Simulation summary

1. LiK₂Rb₃Sb₂ (R3̄m, rhombohedral): DD-RSH-CAM theoretical band gap 1.48 eV
2. NiRhMo (P6₃/mmc, hexagonal): LDA magnetic moment 0.00 Bohr magnetons per atom
3. BiInO₃ (bismuth indate) (Pnma, orthorhombic): HSE06 theoretical direct gap E_g^dir 3.87 eV
4. Nb₆YKBr₁₈ (R3, rhombohedral): r²SCAN+rVV10 first-neighbor distance r(Nb–Br) 2.59 angstrom, first-neighbor distance r(Y–Br) 2.78 angstrom, first-neighbor distance r(K–Br) 3.59 angstrom
5. ordered TiGe₀.₂₅Si₀.₇₅ (P2₁/m, monoclinic), neutral vacant Si site (VSi), Wyckoff 2e, x = 0.85, y = 0.25, z = 0.27, silicon-rich growth conditions: r²SCAN formation energy before relaxation 2.59 eV
6. Al₂B₆N₅P₃ (P3m1, trigonal), +1% strain applied along the [11̄00] axis: r²SCAN0 theoretical band gap 1.79 eV
7. AlHg₂CuTe₄ (Pmn2₁, orthorhombic), free holes: HSE06 + spin-orbit coupling 900 K Seebeck coefficient when doped to 1e+18 carriers per cubic centimeter 537 μV K⁻¹, 900 K Seebeck coefficient when doped to 1e+19 carriers per cubic centimeter 399 μV K⁻¹, 900 K Seebeck coefficient when doped to 1e+20 carriers per cubic centimeter 218 μV K⁻¹, 900 K Seebeck coefficient when doped to 1e+21 carriers per cubic centimeter 71 μV K⁻¹
8. PtGeTe (Pmn2₁, orthorhombic): optPBE-vdW theoretical band gap 0.00 eV